DFT results

r2SCAN meta-GGA predicts that NaF (No. 194) has a net moment per formula unit of 0.00 μB.
r2SCAN meta-GGA predicts that monoclinic CoGe has a magnetic moment of 0.00 μB per formula unit.
r2SCAN meta-GGA predicts that HfZr3C2 (No. 31) has a total magnetic moment of 0.00 μB per formula unit.
DFT-LDA predicts that Ru3Al (No. 225) has a total spin moment per formula unit of 0.01 μB.
r2SCAN meta-GGA gives V3C (No. 63) a magnetic moment of 0.00 μB/formula unit.
r2SCAN meta-GGA predicts that LiOsN2 (P63/mmc) has a magnetic moment of 0.00 μB/formula unit.
HSE06 hybrid DFT predicts that MnAg3 (I4/mmm) (remark: not the ground state) has a net magnetic moment of 4.65 μB/formula unit.
r2SCAN meta-GGA gives FeTa3O6F6 (No. 2) a total magnetic moment of 0.00 μB/formula unit.